crystal; symmetry; functional; magnetic moment per atom [μB/atom]
TaMoCo₆; P-6m2; r2SCAN; 0.00
Cr₄Zn₂CAs; P-3m1; AM05; 0.00